DFT results

Crystal, Space group, Functional, Energy of formation [eV per atom]
Ag2Ni2O6Sb, C2/m, r2SCAN+U, -1.0